Calculated properties

Calculations on Mg2MnZnO4 in P4mm with PBEsol (remark: not the ground state) yield a unit-cell volume (8 atoms) of 78.16 Å³. With r2SCAN, we obtain for Ta12Al in R-3m a unit-cell volume (hexagonal axes) of 710.2 Å³ and a number of atoms in the cell of 39. With MACE-MPA-0 (machine-learned potential), we obtain for Ti3WN2 in Imma a unit-cell volume (24 atoms) of 294.0 Å³. With PBEsol, we obtain for Li2PbTe3 in Imm2 a unit-cell volume (12 atoms) of 388.0 Å³.